When LuMg(110) grown on La4Ti3O12(10-14) is calculated with r²SCAN+rVV10 (remark: this method failed a lab check: work of separation), the work of interfacial separation is 1.86 J/m^2.
We ran r²SCAN+rVV10 on Pm-3m ScPt(111) on P63/mmc Ti2AlC(0001) and found that its work of interfacial separation is 3.65 J/m^2, its shortest interatomic distance across the interface is 2.52 Å and its contact potential difference Φ(ScPt) − Φ(Ti2AlC) is -0.471 eV.
When I41/amd Sn(100) on P63/mmc Be(0001), fit 2 is calculated with r²SCAN+rVV10, the work of interfacial separation is 1.27 J/m^2, the shortest interatomic distance across the interface is 2.58 Å and the contact potential difference Φ(Sn) − Φ(Be) is -1.37 eV.
When CuAlTe2(110) grown on SnS(100) is calculated with r²SCAN+rVV10, the work of interfacial separation is 0.29 J/m^2, the shortest interatomic distance across the interface is 2.89 Å and the interface dipole is 0.43 eV.
We ran r²SCAN+rVV10 on body-centered cubic W(110) grown on La2Si2O7(011) (remark: this method failed a lab check: work of separation) and found that its work of interfacial separation is 1.03 J/m^2.
When fcc Co(111) grown on hexagonal BN(0001) is calculated with r²SCAN+rVV10 (remark: this method failed a lab check: work of separation), the work of interfacial separation is 1.07 J/m^2.
We ran r²SCAN+rVV10 on Pd(100) grown on SrTiN2(001) (remark: this method failed a lab check: work of separation) and found that its work of interfacial separation is 1.79 J/m^2.
We ran r²SCAN+rVV10 on ScGe(010) grown on LaZn(110) and found that its work of interfacial separation is 1.80 J/m^2, its shortest interatomic distance across the interface is 2.46 Å and its contact potential difference Φ(ScGe) − Φ(LaZn) is -0.345 eV.
When P-3m1 MgCl2(0001) on F-43m AlSb(110) is calculated with r²SCAN+rVV10, the work of interfacial separation is 0.136 J/m^2, the shortest interatomic distance across the interface is 3.67 Å and the interface dipole is -0.0461 eV.
We ran r²SCAN+rVV10 on TaB2(10-12) grown on Ti4O5(100) and found that its work of interfacial separation is 3.40 J/m^2, its shortest interatomic distance across the interface is 2.15 Å and its contact potential difference Φ(TaB2) − Φ(Ti4O5) is 2.11 eV.
We ran r²SCAN+rVV10 on P213 RhSi(100) on I41/amd ZrSiO4(110) (remark: this method failed a lab check: work of separation) and found that its work of interfacial separation is 0.68 J/m^2.
When NiWO4(010) grown on BeO(11-20) is calculated with r²SCAN+rVV10, the work of interfacial separation is 1.59 J/m^2, the shortest interatomic distance across the interface is 1.76 Å and the interface dipole is -0.795 eV.